Computed values

r2SCAN run on VRh2Zn (P4/mmm) finished: interband ε2 (3 eV) = 24, interband ε2 (5 eV) = 8.8
HSE06 run on C12H18N8O6 (P-1) finished: computed least direct gap = 3.98 eV, computed band gap with spin-orbit coupling = 3.98 eV
HSE06 + SOC run on Ga2TiO5 (P21), electron carriers finished: Seebeck coefficient at 900 K (doping 1e+18 per cm³) = -739 μV/K, Seebeck coefficient at 900 K (doping 1e+19 per cm³) = -541 μV/K, Seebeck coefficient at 900 K (doping 1e+20 per cm³) = -343 μV/K, Seebeck coefficient at 900 K (doping 1e+21 per cm³) = -154 μV/K
LDA run on Pb2SnS3 (Pmmn) finished: volume = 24 Å³ per atom